Calculated properties

At the PBEsol+DMFT level, Ta$_2$WMoN$_4$ (tantalum tungsten molybdenum nitride) in P3m1, no. 156 shows an electronic heat capacity coefficient γ of 5.968 mJ/(mol K²). According to PBEsol+DMFT, intermetallic RuAl$_2$ in I4/mmm, no. 139 (ε_[001] = -0.5%, uniaxial) has an electronic heat capacity coefficient γ of 0.696 mJ/(mol K²). At the PBEsol+DMFT level, Mo4GaTe4Se4 in F-43m shows an electronic heat capacity coefficient γ of 56.50 mJ/(mol K²). According to PBEsol+DMFT, Nb$_3$P$_2$ (niobium phosphide) in P4/mbm, no. 127 has an electronic heat capacity coefficient γ of 9.180 mJ/(mol K²). According to PBEsol+DMFT, Zr$_2$V$_2$B$_3$ (zirconium vanadium boride) in C2/m, no. 12 has an electronic heat capacity coefficient γ of 10.794 mJ/(mol K²). At the PBEsol+DMFT level, Zr3Ti3Ge2As in P-62m shows an electronic heat capacity coefficient γ of 8.676 mJ/(mol K²). According to PBEsol+DMFT, intermetallic Co$_3$PdNi$_4$ in C2/m, no. 12 has an electronic heat capacity coefficient γ of 182.24 mJ/(mol K²). According to PBEsol+DMFT, VH$_4$ (vanadium hydride) in Cccm, no. 66 has an electronic heat capacity coefficient γ of 7.480 mJ/(mol K²). According to PBEsol+DMFT, intermetallic Co$_2$NiIr$_2$Al$_5$ in P1, no. 1 (Cm ordering) has an electronic heat capacity coefficient γ of 25.39 mJ/(mol K²). According to PBEsol+DMFT, the (100) face of La$_4$CoTe$_2$ (lanthanum cobalt telluride) in I4/mmm, no. 139 (film thickness 4.8 Å) has an electronic heat capacity coefficient γ of 16.226 mJ/(mol K²). At the PBEsol+DMFT level, an intermetallic WRu$_2$(001) slab in I4$_1$/amd, no. 141 (film thickness 17.6 Å) shows an electronic heat capacity coefficient γ of 6.423 mJ/(mol K²). According to PBEsol+DMFT, intermetallic Ti$_2$Co$_4$CuRh in P4/mmm, no. 123 ((1,1) superlattice) has an electronic heat capacity coefficient γ of 29.384 mJ/(mol K²). At the PBEsol+DMFT level, CaRuZn2 in P4/mmm shows an electronic heat capacity coefficient γ of 4.664 mJ/(mol K²). According to PBEsol+DMFT, LuFeSi (lutetium iron silicide) in I4/mmm, no. 139 has an electronic heat capacity coefficient γ of 7.089 mJ/(mol K²). According to PBEsol+DMFT, intermetallic Sc$_2$Ni$_2$Zn in Immm, no. 71 ((010) in-plane biaxial strain of -0.75%) has an electronic heat capacity coefficient γ of 8.210 mJ/(mol K²). According to PBEsol+DMFT, Al2NiSi in P63/mmc has an electronic heat capacity coefficient γ of 4.292 mJ/(mol K²). According to PBEsol+DMFT, TaMo$_3$Se$_6$Te$_2$ in Cm, no. 8 (ε_[100] = -2%, uniaxial) has an electronic heat capacity coefficient γ of 12.06 mJ/(mol K²). According to PBEsol+DMFT, intermetallic Al$_2$CoSn in P6$_3$/mmc, no. 194 has an electronic heat capacity coefficient γ of 6.840 mJ/(mol K²). According to PBEsol+DMFT, intermetallic Co$_2$Sn$_3$Pb in Fmm2, no. 42 has an electronic heat capacity coefficient γ of 11.100 mJ/(mol K²). According to PBEsol+DMFT, intermetallic Nb$_6$IrAl in Pm$\bar{3}$, no. 200 has an electronic heat capacity coefficient γ of 18.592 mJ/(mol K²). According to PBEsol+DMFT, intermetallic Co$_2$HfGa in P4/mmm, no. 123 has an electronic heat capacity coefficient γ of 7.828 mJ/(mol K²). According to PBEsol+DMFT, Ta2MoAl8Ni in P3m1 has an electronic heat capacity coefficient γ of 6.07 mJ/(mol K²). At the PBEsol+DMFT level, intermetallic Hf$_3$FeRh$_2$ in P4/mmm, no. 123 shows an electronic heat capacity coefficient γ of 21.126 mJ/(mol K²). According to PBEsol+DMFT, Ru2Ga3 in I4/mmm has an electronic heat capacity coefficient γ of 4.565 mJ/(mol K²).